First-principles data

When LuScTa2O8 [P2, No. 3] is calculated with HSE (remark: doubtful: it includes the strain energy of another functional's geometry), the ΔH_mix relative to ScTaO4 (P2/c) and LuTaO4 (P2/c) is 6.955 meV atom⁻¹.